{"formula": "Hg7SeTe6", "sg": "R3m", "xc": "r²SCAN", "volume of the unit cell (hexagonal axes, Z = 3) [Å³]": 1455}
{"formula": "CdSbAt", "sg": "P21/m", "xc": "r2SCAN+rVV10", "volume of the unit cell [Å³]": 233.9, "number of atoms in the cell": 6}
{"formula": "PtSi", "sg": "Pm-3m", "xc": "rev-vdW-DF2", "volume of the unit cell [Å³]": 29.28, "number of formula units Z": 1}
{"formula": "La3NbO4Se2F2", "sg": "Pnma", "xc": "r²SCAN", "volume of the unit cell (Z = 4) [Å³]": 826.6}
{"formula": "PtNiCuAl3", "sg": "P4mm", "xc": "GGA-PBEsol", "volume of the unit cell [Å³]": 77.93, "number of atoms in the cell": 6}
{"formula": "NaZnP", "sg": "P6_3/mmc", "xc": "HSEsol", "volume of the unit cell [Å³]": 118.2, "number of atoms in the cell": 6, "volume per atom [Å³]": 19.70}
{"formula": "LaW2SiGeC", "sg": "P4mm", "xc": "GGA-PBEsol", "volume of the unit cell [Å³]": 97.92, "number of formula units Z": 1, "volume per atom [Å³]": 16.32}
{"formula": "LiTaO3", "sg": "Amm2", "xc": "DFT-LDA", "volume of the unit cell (Z = 2) [Å³]": 119.3}
{"formula": "Cd3Cu3P4", "sg": "P-42m", "xc": "GGA-PBE", "volume of the unit cell (10 atoms) [Å³]": 198.2, "volume per atom [Å³]": 19.82}
{"formula": "Ti2Ir2Au2Al", "sg": "Amm2", "xc": "r²SCAN", "volume of the unit cell [Å³]": 433.7, "number of formula units Z": 4, "volume per atom [Å³]": 15.49}
{"formula": "h-ScN", "sg": "P63/mmc", "xc": "PET-OMAD-S (machine-learned potential)", "volume of the unit cell (Z = 2) [Å³]": 52.55}
{"formula": "CsLaTe2", "sg": "R-3m", "xc": "r2SCAN+rVV10", "volume of the unit cell (hexagonal axes) [Å³]": 514.3, "number of formula units Z": 3, "volume per atom [Å³]": 42.86}